crystal; space group; functional; remark; result
Na2AuIn; F-43m, No. 216; r²SCAN; -; total spin moment 0.00 μB/formula unit
Ti3SiC2 (titanium silicon carbide); P6_3/mmc, No. 194; r²SCAN; -; magnetic moment 0.00 μB/formula unit
SrAgTeF; P4/nmm, No. 129; r²SCAN; -; magnetic moment 0.00 μB per formula unit
Cr2SiOSe4; P2_1, No. 4; r2SCAN+rVV10; the magnetic order is undecided; total magnetic moment 6.0 μB per formula unit
Sc3RhCo2; I4/mmm, No. 139; r²SCAN; another spin order may be lower; total magnetic moment 0.72 μB per formula unit
Ti4C3S; P6_3/mmc, No. 194; r2SCAN+rVV10; -; net magnetisation per formula unit 0.00 Bohr magnetons
Fe3Ni; P2/m, No. 10; BEEF-vdW; -; net moment per formula unit 8.49 μB
ScSe; P63/mmc; r2SCAN+rVV10; -; total magnetic moment per formula unit 0.00 μB
Ba3WO3N2; I4cm, No. 108; r2SCAN+rVV10; -; total magnetic moment 0.00 μB/formula unit
CeVO4Cl; C2/m, No. 12; r2SCAN+U; -; total magnetic moment 0.00 μB per formula unit
Be2GaAlAs2Te2; Pm, No. 6; r2SCAN+rVV10; -; total magnetic moment 0.00 μB per formula unit
TiOBr (titanium oxybromide); Pmmn, No. 59; PBE0; in its own antiferromagnetic order; total spin moment 0.00 μB per formula unit